DFT results

| crystal | space group | case | theory | remark | result |
|---|---|---|---|---|---|
| CrNi$_{2}$B$_{4}$ | #71 | - | r²SCAN | - | mean interband ε2 from 800 to 2500 nm 35 |
| Ba$_{2}$PCl(0001) (R$\bar{3}$m)/MoS$_{2}$(0001) (R3m) | - | - | r²SCAN+rVV10 | - | work of separation 0.192 J/m²; shortest distance across 3.12 Å; interface dipole -0.707 eV |
| BaMg$_{2}$(AsO$_{4}$)$_{2}$ | #148 | at a temperature of 600 K | r²SCAN | - | median speed (heat carriers along the best direction) 2.0 km/s; median lifetime (heat carriers along the best direction) 1.3 ps |
| monoclinic rubidium tantalate | - | - | HSE | - | theoretical band gap 5.17 eV |
| Mn3Ni12Si | P4/mmm | - | r²SCAN | metallic, and in good metals electrons carry most of the heat | bulk over shear modulus 1.97; longitudinal sound speed 6.25 km/s; transverse sound speed 3.44 km/s; mean sound speed 3.83 km/s; Debye temperature 513 K; minimum lattice thermal conductivity 1.5 W/(m K) |
| RhIn$_{2}$ | #36 | - | r²SCAN | - | volume 22.1 Å³ per atom |
| orthorhombic inverse perovskite Ca$_{3}$GeO | #62 | - | r²SCAN | - | highest polar longitudinal frequency 429 cm-1 |
| SbAtBr2 | C2/m | - | r²SCAN+rVV10 | - | hole mass (at 11° from [101]) 0.57 m_e; hole mass (along b) 0.66 m_e; hole mass (at 10° from [10−1]) 2.1 m_e |
| Ti3ReSe8 | P-3m1 | - | rev-vdW-DF2 | - | formation energy -0.86 eV per atom |
| Ba$_{4}$Hf$_{3}$O$_{10}$ | #139 | - | MACE-MPA-0 (machine-learned potential) | - | shear modulus (Hill average) 74.95 GPa; Young's modulus (Hill average) 189.7 GPa; elastic constant C11 257.2 GPa; elastic constant C12 73.03 GPa; elastic constant C13 78.66 GPa; elastic constant C33 239.7 GPa |
| V$_{4}$Mn$_{5}$Zn | #123 | - | r²SCAN | - | theoretical band gap 0.00 eV |
| SrNiZnGe$_{2}$ | #119 | - | r²SCAN | - | absorption of a small sphere in water (400 to 700 nm) 14 μm²/μm³; absorption of a small sphere in water (700 to 1350 nm) 11 μm²/μm³ |
| LaMnCuGe$_{2}$ | #119 | - | r²SCAN | - | density 7.06 g/cm³; energy above competing phases 20 meV/atom; cohesive energy 4.37 eV/atom; states at Fermi level 0.39 per eV per atom |
| LaY$_{4}$Te$_{5}$ | #71 | - | r²SCAN+rVV10 | - | bulk modulus 67 GPa |
| CsRb$_{2}$CdH$_{5}$ | #140 | indium replacing cadmium (InCd) | HSE | further charges may be stable | transition level above valence band (+1/-1) 2.85 eV; transition level below conduction band (+1/-1) 0.93 eV |
| SrAl$_{2}$C$_{2}$ | #164 | - | GGA-PBEsol | - | bulk modulus 122 GPa |
| Ba2CaSnSe4 | P2/m | - | r²SCAN | - | mean distance from Se to its 6 nearest neighbours 3.167 Å |
| Ba$_{2}$Ag(BO$_{3}$)$_{2}$ | #12 | - | r²SCAN | - | shear modulus 27.2 GPa; Young's modulus 71.9 GPa; Poisson ratio 0.32; density 5.28 g/cm³; hydrostatic bulk modulus 58.4 GPa; universal anisotropy index 1.5 |
| InGaAs$_{2}$(100) (P$\bar{4}$m2) [zincblende (110)] grown on Mg$_{3}$Sb$_{2}$(0001) (P$\bar{3}$m1) | - | - | r²SCAN+rVV10 with HSE06 band edges | - | valence offset (film less substrate) -0.0116 eV; conduction offset (film less substrate) 0.0299 eV |
| In5SbS4Te5 | P3m1 | on the lattice of Bi5SbS4Te5 | r²SCAN+D3(BJ) | - | mean distance to the nearest neighbour 2.837 Å; mean distance from the In site to its first shell of neighbours 2.827 Å |
| Mn2CoAl | P4mm | - | HSE | - | density of states within about 0.2 eV of the Fermi level 0.436 states/eV per atom; spin polarisation near the Fermi level -39.07 %; largest spin moment on one atom 3.872 μB |
| Na4Dy3ErSe8 | R-3m | - | r²SCAN+rVV10 | - | volume 24.9 Å³ per atom |
| Eu2AgTe4 | P-4m2 | 151Eu Mössbauer spectrum | r²SCAN+rVV10 | - | isomer shift against EuF3 (Eu) -10.8 mm/s; quadrupole coupling (Eu) 6.25 mm/s; field gradient Vzz (Eu) 4.97 ×10²¹ V/m²; field gradient's asymmetry (Eu) 0.39 |
| 2D heterostructure PbO/SnSe | - | - | r²SCAN+rVV10 with HSE06 band edges | - | electron barrier from the lower sheet into the upper 1.19 eV |
| LaSeCl | #62 | at a temperature of 300 K | r²SCAN+rVV10 | - | lattice thermal conductivity (a) 2.6 W/(m K); lattice thermal conductivity (b) 2.5 W/(m K); lattice thermal conductivity (c) 2.3 W/(m K) |
| La2I3Cl3 | P-6 | start: HSE06 | G0W0 from HSE06 (with r²SCAN's spin-orbit coupling added) | - | least direct gap by G0W0 from HSE06 with spin-orbit coupling 4.67 eV; excess of the least direct gap over the band gap by G0W0 from HSE06 with spin-orbit coupling 0.00 eV |
| MgCd$_{2}$Zn$_{4}$Te$_{7}$ | #160 | under biaxial strain of -0.75% in the (0001) plane | GGA-PBEsol | - | hole mass (harmonic mean over directions) 0.236 m_e; energy relative to the unstrained cell 1.025 meV/atom; mean in-plane stress, positive in tension -0.634 GPa |
| BaSr$_{3}$Sn$_{4}$O$_{12}$ | #6 | - | r²SCAN | - | electron effective mass 0.33 electron masses |
| YZr$_{3}$ | #63 | - | r²SCAN | - | formation energy 0.08 eV per atom |
| Ag$_{3}$SF$_{2}$ | #12 | phosphorus replacing sulfur (PS), site fraction 1/5 | r²SCAN-L | doubtful: it includes the strain energy of another functional's geometry | substitution energy 0.95 eV |
| Ga2GeBi | I-42d | - | GGA-PBEsol | - | density of states within about 0.2 eV of the Fermi level 0.493 states/eV per atom; shear modulus (Hill average) 6.72 GPa; Young's modulus (Hill average) 19.29 GPa; elastic constant C11 52.25 GPa; elastic constant C12 46.84 GPa; elastic constant C13 47.15 GPa |
| ZrPt$_{6}$Cd | #123 | - | r²SCAN | - | permittivity at 633 nm (ε1) 10; permittivity at 633 nm (ε2) 35 |